DFT results

tetragonal Ba$_{2}$InBi$_{4}$ (I4/mmm)
functional: r²SCAN+rVV10
average net Bader charge per Ba atom: 1.21 e
average net Bader charge per In atom: -0.03 e
average net Bader charge per Bi atom: -0.60 e

orthorhombic La$_{3}$Ir$_{2}$Ge$_{3}$ (Cmcm)
functional: r²SCAN
average net Bader charge per La atom: 1.46 e
average net Bader charge per Ir atom: -1.41 e
average net Bader charge per Ge atom: -0.52 e

orthorhombic NbVAs$_{2}$ (Pnma)
functional: r²SCAN
average net Bader charge per Nb atom: 1.16 e
average net Bader charge per V atom: 0.98 e
average net Bader charge per As atom: -1.07 e

triclinic Cr(SeO$_{3}$)F (P$\bar{1}$)
functional: r²SCAN+U
average net Bader charge per Cr atom: 2.00 e
average net Bader charge per Se atom: 2.12 e
average net Bader charge per O atom: -1.13 e
average net Bader charge per F atom: -0.74 e

monoclinic C$_{20}$H$_{15}$NS (P2$_{1}$)
functional: r²SCAN+rVV10
average net Bader charge per C atom: -0.01 e
average net Bader charge per H atom: 0.09 e
average net Bader charge per N atom: -1.32 e
average net Bader charge per S atom: 0.22 e

Rb2Sc3F11 (P21/m)
functional: r²SCAN
average net Bader charge per Rb atom: 0.92 e
average net Bader charge per Sc atom: 2.26 e
average net Bader charge per F atom: -0.79 e

orthorhombic Ba$_{2}$H$_{2}$O (Ibam)
functional: r²SCAN+rVV10
average net Bader charge per Ba atom: 1.46 e
average net Bader charge per O atom: -1.43 e
average net Bader charge per H atom: -0.74 e

Pb2MnNpS5 (Cmc21)
functional: r²SCAN
average net Bader charge per Pb atom: 1.12 e
average net Bader charge per Mn atom: 1.21 e
average net Bader charge per Np atom: 2.03 e
average net Bader charge per S atom: -1.10 e

cubic Cs3Sb (Fm-3m)
functional: r²SCAN+rVV10
average net Bader charge per Cs atom: 0.63 e
average net Bader charge per Sb atom: -1.90 e

orthorhombic CaLaIr$_{2}$Zn (Imm2)
functional: r²SCAN
average net Bader charge per Ca atom: 1.34 e
average net Bader charge per La atom: 1.42 e
average net Bader charge per Ir atom: -1.42 e
average net Bader charge per Zn atom: 0.06 e

orthorhombic CoC$_{2}$N$_{4}$H$_{2}$ (cobalt(II) hydrogencyanamide) (Pnnm)
functional: r²SCAN
average net Bader charge per Co atom: 1.37 e
average net Bader charge per C atom: 1.71 e
average net Bader charge per N atom: -1.42 e
average net Bader charge per H atom: 0.44 e

Cs2SrNpO6 (Fm-3m)
functional: r²SCAN
average net Bader charge per Cs atom: 0.86 e
average net Bader charge per Sr atom: 1.65 e
average net Bader charge per Np atom: 2.91 e
average net Bader charge per O atom: -1.05 e

KNa5P2 (Immm)
functional: r²SCAN+rVV10
average net Bader charge per K atom: 0.77 e
average net Bader charge per Na atom: 0.75 e
average net Bader charge per P atom: -2.26 e

orthorhombic La$_{3}$Ge$_{5}$ (Cmcm)
functional: r²SCAN
average net Bader charge per La atom: 1.38 e
average net Bader charge per Ge atom: -0.83 e

tetragonal Ba$_{2}$Zr$_{6}$BBr$_{17}$ (I4/m)
functional: r²SCAN+rVV10
average net Bader charge per Ba atom: 1.61 e
average net Bader charge per Zr atom: 1.79 e
average net Bader charge per B atom: -2.37 e
average net Bader charge per Br atom: -0.68 e

triclinic Pd(AsF$_{6}$)Cl (P1)
functional: r²SCAN+rVV10
average net Bader charge per Pd atom: 1.00 e
average net Bader charge per As atom: 3.25 e
average net Bader charge per Cl atom: -0.26 e
average net Bader charge per F atom: -0.66 e